Computed values

r²SCAN+rVV10 predicts that InTe<sub>2</sub>Se [P2<sub>1</sub>/c] has a unit cell volume of 502.7 Å³ and a number of atoms in the cell of 16.

PBE predicts that TiMoC [P3m1] has a volume of the conventional unit cell (3 atoms) of 37.95 Å³ and a volume per atom of 12.65 Å³.

PBE+U gives K<sub>2</sub>La<sub>2</sub>V<sub>3</sub>O<sub>10</sub> [I4/mmm] a cell volume V of 453.2 Å³ and a number of atoms in the cell of 34.

GFN1-xTB (tight binding) gives C3Si [P3m1] a cell volume of 33.20 Å³, a number of formula units Z of 1 and a volume per atom of 8.300 Å³.

PBE predicts that chalcopyrite AgGaS2 [I-42d] has a unit cell volume of 354.6 Å³ and a number of formula units Z of 4.

WC gives half-Heusler TaFeSb [F-43m] a unit cell volume of 204.9 Å³ and a number of formula units Z of 4.

r²SCAN+rVV10 predicts that CsNi<sub>20</sub>Sn<sub>4</sub>Te<sub>8</sub> [Cmmm] has a unit cell volume of 1362 Å³ and a number of formula units Z of 2.

r2SCAN predicts that Na5AgPdF8 [Immm] has a cell volume V (30 atoms) of 397.8 Å³ and a volume per atom of 13.26 Å³.

B3LYP predicts that cervantite (antimony tetroxide) has a unit cell volume (24 atoms) of 325.4 Å³.

PET-OMat-S (machine-learned potential) gives CeSH [P63/mmc] a conventional cell volume (Z = 2) of 101.0 Å³ and a volume per atom of 16.83 Å³.

RPBE gives ErSi [Cmcm] a cell volume V (Z = 4) of 171.9 Å³.

SevenNet-l3i5 (machine-learned potential) gives ordered Mg<sub>0.75</sub>Zn<sub>0.25</sub>O [I4/mmm] a cell volume V (32 atoms) of 313.3 Å³.

r²SCAN+rVV10 predicts that Li<sub>3</sub>VO<sub>4</sub> (lithium orthovanadate) [P-43m] has a unit cell volume of 82.56 Å³ and a number of atoms in the cell of 8.

r2SCAN predicts that Ti<sub>2</sub>CuBi<sub>3</sub> [P-4m2] has a cell volume V of 130.0 Å³ and a number of formula units Z of 1.

PBE+D3 gives LuN [Fm-3m] a volume of the conventional unit cell (8 atoms) of 105.4 Å³.

SevenNet-l3i5 (machine-learned potential) gives Pb<sub>3</sub>TiO<sub>5</sub> [I4/mcm] a volume of the unit cell of 586.3 Å³ and a number of formula units Z of 4.

Stillinger-Weber (force field) gives ordered HgS<sub>0.25</sub>Te<sub>0.75</sub> [Cm] a conventional cell volume of 500.8 Å³ and a number of atoms in the cell of 16.

HISS gives NaGeSb [P6<sub>3</sub>mc] a conventional cell volume (Z = 2) of 167.3 Å³.

PBE gives half-Heusler TiNiSi a unit cell volume (Z = 4) of 173.3 Å³.

HSE12 predicts that InSb<sub>3</sub>N<sub>2</sub>As<sub>2</sub> [P3m1] (remark: doubtful: it relaxed to a cell whose proportions differ from the given one's by over 8%) has a cell volume V (8 atoms) of 227.0 Å³.

PBEsol predicts that Sc<sub>2</sub>HfAu<sub>2</sub> [P-3m1] has a volume of the conventional unit cell (Z = 1) of 107.0 Å³ and a volume per atom of 21.40 Å³.

LDA gives CaAgSeI [R-3m] a unit cell volume (hexagonal axes, 24 atoms) of 656.6 Å³.

PET-OMAD-S (machine-learned potential) gives TiSb (titanium monoantimonide) [Fm-3m] a unit cell volume (8 atoms) of 167.9 Å³.

r²SCAN+rVV10 gives ordered LiCaBr<sub>0.5</sub>Cl<sub>2.5</sub> [P1] a volume of the conventional unit cell of 236.3 Å³ and a number of atoms in the cell of 10.

PBEsol predicts that NpAl<sub>3</sub> [Pm-3m] has a unit cell volume of 74.37 Å³, a number of atoms in the cell of 4 and a volume per atom of 18.59 Å³.

HSE06 gives W<sub>8</sub>Re [I4/mmm] a volume of the unit cell (18 atoms) of 282.3 Å³.

PBEsol gives IrCu12Ga3 [P4/mmm] a conventional cell volume (Z = 1) of 194.3 Å³.

r²SCANh gives La3AcN2Te3 [Cm] a volume of the conventional unit cell (Z = 2) of 543.4 Å³ and a volume per atom of 30.19 Å³.

HISS gives ordered Sn<sub>0.5</sub>Ge<sub>0.2</sub>Si<sub>0.3</sub> [Imm2] a unit cell volume of 542.5 Å³ and a number of atoms in the cell of 20.

r2SCAN predicts that LiTlMgGeSe<sub>4</sub> [I-4] has a cell volume (Z = 2) of 420.0 Å³.

PET-OMat-S (machine-learned potential) predicts that WTaSiGe3 [C2] has a unit cell volume (12 atoms) of 186.4 Å³.

r2SCAN predicts that Ni<sub>4</sub>Pd<sub>13</sub>Sn<sub>3</sub> [P4mm] has a unit cell volume (Z = 1) of 294.8 Å³ and a volume per atom of 14.74 Å³.